First-principles data

Formula & Symmetry & System & Method & Remark & Mean transverse strain ε_trans [%] \\
\hline
monoclinic CuBi2S3F & P21/m, monoclinic & +1% [010] uniaxial strain & DFT-PBEsol & doubtful: the cells may differ in a second way, such as a distortion that only some of them made, so their differences needn't come from the stated change & 0.536 \\
YPd5Al4 & P4/mmm & +1.5% uniaxial strain along [100] & DFT-r2SCAN & doubtful: the k-mesh, or the interpolation on it, may be too coarse & -0.517 \\
trigonal RuCo6Ag3 & P3m1, trigonal & +2.4% [1-100] uniaxial strain & DFT-PBEsol & - & -0.707 \\
tetragonal PbSn2Mg2Te5 & I4mm, tetragonal & +3% [110] uniaxial strain & DFT-HSE06 & - & -0.268 \\
hexagonal silica (SiO2) & P6322, hexagonal & -1.6% [11-20] uniaxial strain & DFT-HSE06 & doubtful: the cell's symmetry or starting geometry may have kept it from a lower structure & -0.064 \\
trigonal Al3PAs2 & P3m1, trigonal & -1% [1-100] uniaxial strain & DFT-r2SCAN & - & 0.247 \\